Simulation summary

Within r²SCAN+rVV10, Ba2 Mg1 S3 (Pnma) is found to have a shear modulus μ of 27.2 GPa, a modulus of elasticity in tension of 68.7 GPa, a Poisson's ratio ν of 0.26, a volumetric mass density of 3.99 g/cc, a K of 47.6 GPa and a universal elastic anisotropy index of 0.13. Within r²SCAN+rVV10, Ag1 Nb4 S8 (R3m) is found to have a shear modulus μ of 33.3 GPa, a modulus of elasticity in tension of 83.8 GPa, a Poisson's ratio ν of 0.26, a volumetric mass density of 4.93 g/cc, a K of 49.4 GPa and a universal elastic anisotropy index of 3.5. Within r2SCAN meta-GGA, In9 K1 Ni2 (P6/mmm) is found to have a shear modulus μ of 25 GPa and a modulus of elasticity in tension of 64 GPa. Fe1 O6 Rb1 Si2 (C2/c) was studied in r²SCAN+U, where its shear modulus μ equals 67 GPa and its modulus of elasticity in tension equals 171 GPa.